First-principles data

Eu5Nb4O15 (P-3m1) by r2SCAN → crystal density 7.24 g/cm^3, formation energy with respect to competing phases 16 meV per atom, crystal binding energy relative to isolated atoms 6.48 eV per atom, D(E_F) 0.42 per eV per atom
Zr2Co (I4/mcm), (211) slab, terminated by Co over Zr by r2SCAN → surface energy per unit area 1.86 J m-2
RbScHf2Se6 (P-31m) by r2SCAN → calculated band-gap energy 1.30 eV
Ca2AlF8 (C2/m) by HSE06 → maximum absolute local magnetic moment on F (atomic-sphere integration) 0.46 Bohr magnetons